Calculated properties

- Tl2YSb4O12Cl [P-31c]: r²SCAN+rVV10 cell volume (Z = 2) 635.2 Å³
- Ca2LaTaN4 [I-4m2]: PET-OMat-S (machine-learned potential) cell volume V (16 atoms) 232.7 Å³
- skutterudite CoAs3 [Im-3]: vdW-DF3-opt2 unit cell volume 556.2 Å³, number of atoms in the cell 32
- Ca4PBr5 [C2/m]: DFT (r2SCAN) conventional cell volume 614.3 Å³, number of formula units Z 2
- NbVPt14 [Imm2]: SevenNet-0 (machine-learned potential) unit cell volume 502.3 Å³, number of atoms in the cell 32, volume per atom 15.70 Å³
- B2NP [R3m]: PET-MAD-S 1.6 (machine-learned potential) cell volume V (hexagonal axes, 12 atoms) 105.9 Å³, volume per atom 8.826 Å³
- In6GaSb7 [R3]: SevenNet-0+D3(BJ) (machine-learned potential) cell volume V (hexagonal axes, Z = 3) 1433 Å³
- In3GaN4 [I-42m]: hybrid DFT (HSE06) cell volume 229.7 Å³, number of formula units Z 2, volume per atom 14.36 Å³